Simulation summary

CuAu-I GaAlAs2 by GFN1-xTB (tight binding) → volume of the unit cell 91.21 Å³, number of formula units Z 1
C10H16N2O9S3 [P-1, No. 2] by r2SCAN+rVV10 → volume of the unit cell 743.2 Å³, number of formula units Z 2
Li2Sr2Mg2O5 [P-3m1, No. 164] by PBE+D3(BJ) → volume of the unit cell (Z = 1) 128.7 Å³
WRuB4 [P-6m2, No. 187] by PET-MAD-S 1.6 (machine-learned potential) → volume of the unit cell 54.93 Å³, number of formula units Z 1